Computed values

K2NaGaAs2 (potassium sodium gallium arsenide) (space group Ibam)
functional: r2SCAN+rVV10 and r2SCAN
Froehlich coupling parameter of the electron polaron: 0.658
binding energy of the electron polaron: 15 meV
electron effective mass including polaronic renormalisation: 0.18 m_0
averaged LO-phonon energy E_LO: 23 meV

TiRuTe (titanium ruthenium telluride) (space group F-43m)
functional: DFT (r2SCAN)
Froehlich coupling parameter of the electron polaron: 0.372
binding energy of the electron polaron: 14 meV
electron effective mass including polaronic renormalisation: 0.70 m_0
Frohlich coupling strength for holes: 0.447
binding energy of the hole polaron: 17 meV
h⁺ polaron eff. mass: 0.93 m_0

Ba3(CO3)Cl4 (space group Pnma)
functional: DFT (r2SCAN)
Froehlich coupling parameter of the electron polaron: 5.68
averaged LO-phonon energy E_LO: 28 meV

LiC3O3N3H3Cl (space group R3m)
functional: r2SCAN+rVV10 and r2SCAN
Froehlich coupling parameter of the electron polaron: 4.14
binding energy of the electron polaron: 330 meV
Frohlich coupling strength for holes: 5.27
binding energy of the hole polaron: 421 meV
averaged LO-phonon energy E_LO: 75 meV

La2SiO4Te (space group Pbcm)
functional: DFT (r2SCAN)
Froehlich coupling parameter of the electron polaron: 5.77
Frohlich coupling strength for holes: 3.12
binding energy of the hole polaron: 123 meV
averaged LO-phonon energy E_LO: 37 meV

Ba2CdB6O12 (space group R-3)
functional: DFT (r2SCAN)
Froehlich coupling parameter of the electron polaron: 2.87
binding energy of the electron polaron: 148 meV
electron effective mass including polaronic renormalisation: 1.0 m_0
averaged LO-phonon energy E_LO: 49 meV

Sr2Cu2SeSF2 (space group P4mm)
functional: DFT (r2SCAN)
Froehlich coupling parameter of the electron polaron: 1.41
binding energy of the electron polaron: 46 meV
electron effective mass including polaronic renormalisation: 0.42 m_0
averaged LO-phonon energy E_LO: 32 meV

Zn2(BO3)(OH) (space group P21)
functional: DFT (r2SCAN)
Froehlich coupling parameter of the electron polaron: 2.07
binding energy of the electron polaron: 126 meV
electron effective mass including polaronic renormalisation: 0.70 m_0
Frohlich coupling strength for holes: 5.52
averaged LO-phonon energy E_LO: 59 meV